Simulation summary

compound & case & theory & ΔE$_{m}$ for three-dimensional migration [eV] \\
\hline
InP & Sn migration by the interstitial mechanism, zinc-blende, charge 0 & RPA+ on HSE06's orbitals & 0.79 \\